Computed values

Crystal  Space group  Theory  Result
Cs2PdSeS  Imm2  r²SCAN+rVV10  hole eff. mass (c direction) 1.0 m₀; m*_h,a 1.1 m₀; effective mass of holes in the b direction 1.9 m₀
KMnPO3F3  P21/c  r²SCAN+U  hole effective mass m_h* at 2° from [100] 1.4 m₀; hole eff. mass (2° from ab-plane normal) 3.3 m₀; effective mass of holes in the b direction 40 m₀
C14H28N2O6  P-1  r²SCAN+rVV10  hole effective mass m_h* at 3° from [100] 2.1 m₀; hole effective mass along a direction 16° from [01−1] 9.1 m₀
Pd2AuF11  Ibam  r²SCAN+rVV10  m*_h,a 6.2 m₀; effective mass of holes in the b direction 9.1 m₀; hole eff. mass (c direction) 42 m₀
ordered Cd0.5Zn0.5O  I-42d  r²SCAN  hole effective mass m_h* in the (001) plane 1.6 m₀; hole eff. mass (c direction) 1.5 m₀
SiH  P-3m1  r²SCAN+rVV10  hole effective mass m_h* in the (001) plane 0.34 m₀; hole eff. mass (c direction) 21 m₀
NiAlS2  I2_12_12_1  r²SCAN  hole eff. mass (c direction) 0.91 m₀; effective mass of holes in the b direction 0.98 m₀; m*_h,a 1.7 m₀
C9H6CoN6O2  C2/m  r²SCAN+rVV10  effective mass of holes in the b direction 25 m₀; m_h at 3° to [001] 33 m₀